| Crystal | Space group | Method | Result |
|---|---|---|---|
| MgTa2O6 | P42/mnm | r2SCAN meta-GGA | unit cell volume 205.2 Å³; number of formula units Z 2 |
| alpha-Mg3Bi2 | P-3m1 | HSEsol | unit cell volume 136.1 Å³; number of atoms in the cell 5; volume per atom 27.22 Å³ |
| rhombohedral Sn$_3$Te$_4$ | R$\bar{3}$m | r2SCAN+rVV10 | conventional cell volume (hexagonal axes, 21 atoms) 670.5 Å³ |
| TaNb3S8 | P2/m | GGA-PBEsol | unit cell volume 227.6 Å³; number of atoms in the cell 12 |
| Pb2FeNbO6 | P4/mmm | GGA-PBE | volume of the conventional unit cell 130.4 Å³; number of atoms in the cell 10 |
| tetragonal Na$_4$RuO$_4$ | I4/m | r2SCAN meta-GGA | unit cell volume (18 atoms) 234.9 Å³ |
| NbAsS | Immm | r2SCAN meta-GGA | cell volume V (Z = 4) 211.3 Å³; volume per atom 17.61 Å³ |
| triclinic Ca$_7$La$_5$Os$_4$O$_{24}$ | P1 | r2SCAN meta-GGA | volume of the conventional unit cell 538.4 Å³; number of formula units Z 1 |
| tetragonal Fe$_4$Al$_3$Ge | P4/mmm | GGA-PBEsol | volume of the conventional unit cell 91.75 Å³; number of formula units Z 1; volume per atom 11.47 Å³ |
| tetragonal FeS | P4/nmm | DFT-LDA | unit cell volume (4 atoms) 60.05 Å³; volume per atom 15.01 Å³ |
| Li5IO6 | C2/m | r2SCAN meta-GGA | unit cell volume (24 atoms) 213.4 Å³ |
| rhombohedral YInSe$_2$ | R3m | BEEF-vdW | unit-cell volume (hexagonal axes) 359.6 Å³; number of atoms in the cell 12 |
| tetragonal Ta$_4$C$_5$ | I4/m | r2SCAN meta-GGA | volume of the conventional unit cell 217.6 Å³; number of formula units Z 2 |
| triclinic RbCdBiBrCl$_5$ | P1 | r2SCAN meta-GGA | volume of the unit cell (Z = 1) 307.9 Å³ |
| triclinic Ba$_2$CaRuSb$_3$ | P1 | r2SCAN meta-GGA | volume of the conventional unit cell (56 atoms) 1845 Å³ |
| Zn5S3Se2 | R3m | r2SCAN meta-GGA | unit cell volume (hexagonal axes) 623.9 Å³; number of atoms in the cell 30; volume per atom 20.80 Å³ |
| NaSe | R3m | PET-MAD-S 1.6+D3(BJ) (machine-learned potential) | volume of the unit cell (hexagonal axes, 12 atoms) 296.4 Å³ |
| tetragonal Mn$_2$CoZn | P4/mmm | r2SCAN meta-GGA | unit-cell volume (Z = 1) 52.24 Å³; volume per atom 13.06 Å³ |
| rhombohedral MgSi(BO$_3$)$_2$ | R$\bar{3}$ | r2SCAN meta-GGA | cell volume V (hexagonal axes, 30 atoms) 245.1 Å³ |
| GeHfO4 | Amm2 | r2SCAN meta-GGA | unit cell volume 558.0 Å³; number of formula units Z 4 |
| HfZrSe3S3 | Pm | vdW-DF-cx | unit-cell volume 172.6 Å³; number of formula units Z 1 |
| cubic ZnS | - | HSE06+D3 | volume of the conventional unit cell (Z = 4) 153.9 Å³ |
| monoclinic Rb₂Hg₂UI₆ | C2/m | r2SCAN+rVV10 | cell volume V (22 atoms) 991.3 Å³ |
| tetragonal Ta$_2$Si | I4/mcm | rSCAN | volume of the unit cell (12 atoms) 192.4 Å³ |